Simulation summary

We ran HSE06 on V4SiC2P in P-6m2 and found that its conventional cell volume is 86.77 Å³ and its number of formula units Z is 1. We ran r2SCAN+rVV10 on La3BiSe3 in Pm-3m and found that its unit-cell volume (Z = 1) is 242.3 Å³. When C2HCl5 in Pnma is calculated with r2SCAN+D4, the volume of the conventional unit cell (32 atoms) is 683.8 Å³. We ran rigid-ion Morse (force field) on Ca4O8SiTi in Cmmm and found that its unit cell volume (Z = 2) is 326.9 Å³. When Pb2MnO4 in P-421c is calculated with r2SCAN, the unit-cell volume (56 atoms) is 851.8 Å³. When YNiSb2 in P4/nmm is calculated with r2SCAN, the volume of the conventional unit cell is 178.3 Å³ and the number of formula units Z is 2. When AuPt in P4/mmm is calculated with PBEsol, the cell volume V (Z = 3) is 95.90 Å³ and the volume per atom is 15.98 Å³. We ran PBE on K2HfCl6 in P4/mnc and found that its conventional cell volume is 549.4 Å³ and its number of atoms in the cell is 18. When Bi2IrO7 in P-1 is calculated with r2SCAN+rVV10, the volume of the unit cell (Z = 8) is 1060 Å³. When V2ZnZr3 in P4/mmm is calculated with HSE06 (remark: not the ground state; doubtful: it relaxed to a cell whose proportions differ from the given one's by over 8%), the unit cell volume is 111.7 Å³, the number of formula units Z is 1 and the volume per atom is 18.62 Å³. We ran MACE-MPA-0 (machine-learned potential) on NiAs-type CrTe in P63/mmc and found that its cell volume (4 atoms) is 93.31 Å³. When Be4MoRe in F-43m is calculated with r2SCAN, the unit-cell volume is 239.8 Å³ and the number of formula units Z is 4.